First-principles data

UCoBaS$_{3}$ [No. 63] by r²SCAN => zz component of the Ba electric-field-gradient tensor in its principal axis system -3.99 ×10²¹ V/m², η of the EFG at Ba 0.18, modulus of the barium nuclear quadrupole coupling e²Qq/h 22.8 MHz, highest nuclear quadrupole resonance frequency of barium 11.4 MHz, zz component of the Co electric-field-gradient tensor in its principal axis system 5.53 ×10²¹ V/m², η of the EFG at Co 0.39
ordered Ba$_{0.25}$Sr$_{0.75}$Te [No. 123] by GGA-PBEsol => minimum optical phonon frequency ω$_{min}$ at the Γ point (imaginary modes negative) 33.03 cm-1
Ru$_{6}$Bi$_{4}$O$_{19}$ [No. 1] by r²SCAN => E_above_hull 77 meV per atom, cohesive energy of the solid 4.62 eV/atom, ρ 8.00 g/cc, formation energy per atom including spin-orbit coupling -1.077 eV/atom
Ti$_{6}$Bi$_{7}$BaO$_{24}$ [No. 1] by r²SCAN => zz component of the Ba electric-field-gradient tensor in its principal axis system -2.09 ×10²¹ V/m², η of the EFG at Ba 0.92, modulus of the barium nuclear quadrupole coupling e²Qq/h 11.9 MHz, highest nuclear quadrupole resonance frequency of barium 6.75 MHz
PtNiFe$_{4}$ [No. 47] by r²SCAN => imaginary part of the interband dielectric function at 0.5 eV 53, imaginary part of the interband dielectric function at 0.75 eV 35, imaginary part of the interband dielectric function at 1 eV 28, imaginary part of the interband dielectric function at 1.25 eV 22, imaginary part of the interband dielectric function at 1.5 eV 20, imaginary part of the interband dielectric function at 2 eV 23
C$_{20}$S$_{2}$F$_{14}$ [No. 12] by r2SCAN+rVV10 => E_above_hull 222 meV per atom, cohesive energy of the solid 5.57 eV/atom, ρ 2.25 g/cc
MnVO4 [C2/m] by r2SCAN+U => modulus of the vanadium nuclear quadrupole coupling e²Qq/h 4.53 MHz, highest nuclear quadrupole resonance frequency of vanadium 0.970 MHz
LiClO$_{4}$ [No. 62], n-type carriers by HSE06 with spin–orbit coupling => Seebeck coefficient at room temperature and a carrier concentration of 1e+18 cm⁻³ -460 μV/K, Seebeck coefficient at room temperature and a carrier concentration of 1e+19 cm⁻³ -266 μV/K, Seebeck coefficient at room temperature and a carrier concentration of 1e+20 cm⁻³ -101 μV/K, Seebeck coefficient at room temperature and a carrier concentration of 1e+21 cm⁻³ -28 μV/K
AgSnTeS4 [Imma, #74] by r²SCAN => Ag 4d PDOS per atom integrated over occupied states 9.8, centroid of the occupied Ag 4d PDOS (E$_{F}$ = 0) -4.25 eV, Sn 5s PDOS per atom integrated over occupied states 1.5, centroid of the occupied Sn 5s PDOS (E$_{F}$ = 0) -7.62 eV, Sn 5p PDOS per atom integrated over occupied states 1.9, Te 5s PDOS per atom integrated over occupied states 2.0
ScGeO [P4/nmm] by r²SCAN => elastic shear modulus 51.0 GPa, Young's modulus 132 GPa, ν 0.30, ρ 4.73 g/cc, bulk modulus 107 GPa, A^U 2.6
Mg2AuGaSe4 [I-42m] by r2SCAN with spin–orbit coupling (remark: The undoped crystal's own electrons and holes change the coefficient by 10 μV/K or more up to 10¹⁸ per cm³ at 900 K, and the second set's often at heavier doping and lower temperature too. Those values hang on the gap, and on giving electrons and holes the same relaxation time. r2SCAN usually makes a gap too narrow. HSE06 gives these bands a gap of 1.85 eV) => σ$_{aa}$/τ at zero doping and T = 900 K 0.0045 ×10¹⁸ per Ω m s, σ$_{c}$/τ (undoped, 900 K) 0.0038 ×10¹⁸ per Ω m s
ScAs contact to ZnO(000$\bar{1}$) by r²SCAN => interface energy per unit area -2.48 J/m²
Ga$_{4}$Ir$_{3}$Ru [No. 47] by r²SCAN => Fermi-level DOS including spin-orbit effects 0.18 per eV per atom
Sc4Ir2CuZn [R-3m] by r²SCAN => (ρλ)_max (worst transport axis) 11.0 ×10⁻¹⁶ Ω m²
Ni$_{5}$Co [No. 123] by PBEsol+DMFT at 600 K with a fixed double counting => smaller of the magnetic-ion shares of the valence and conduction band edge states in DMFT, taken as 0 when no gap exists or a wide band sets it 0.00 %, site-averaged persistent magnetic moment μ_Co in DMFT 1.12 Bohr magnetons
Ba2NiRh [R3m] by r2SCAN+rVV10 => imaginary part of the interband dielectric function at 3 eV 11, imaginary part of the interband dielectric function at 5 eV 3.7
ordered W$_{0.75}$Mo$_{0.25}$Se$_{0.5}$S$_{1.5}$ [No. 187] by r2SCAN+rVV10 and r2SCAN => maximum longitudinal piezoelectric stress coefficient 0.04 C/m2, longitudinal d$_{max}$ 0.2 pC/N, largest shear piezoelectric modulus d 0.5 pC/N, hydrostatic charge coefficient d$_{h}$ (absolute value) 0.0 pC/N, largest longitudinal piezoelectric voltage constant 1.9 mV m/N, maximum thickness-mode electromechanical coupling coefficient k_t² 0.0 %
CrCaSiO$_{5}$ [No. 15] by HSE => computed E$_{g}$^dir 1.98 eV
ordered In$_{0.5}$Ga$_{0.5}$Se$_{0.5}$Te$_{0.5}$ [No. 156] by optB88-vdW => minimum optical phonon frequency ω$_{min}$ at the Γ point (imaginary modes negative) 27.88 cm-1
full-Heusler MnRh$_{2}$Ge, (211) facet by r²SCAN => surface energy 1.77 J/m²
RhSrKF$_{6}$ [No. 149] by GGA-PBEsol => minimum optical phonon frequency ω$_{min}$ at the Γ point (imaginary modes negative) -46.21 cm-1, mean high-frequency relative permittivity 2.418, direction-averaged n(0) 1.555, refractive index difference n$_{e}$ − n$_{o}$ -0.015
CrCePb$_{2}$O$_{6}$ [No. 14] by r2SCAN+U => magnetic polarization J 0.17 T
TlPF$_{6}$ [No. 166] by r²SCAN => minimum phosphorus–fluorine bond distance d$_{min}$ 1.62 Å, minimum thallium–fluorine bond distance d$_{min}$ 3.06 Å
ordered Sn$_{0.5}$Si$_{0.5}$O$_{2}$ [No. 109] by r²SCAN => computed E$_{g}$^dir 3.30 eV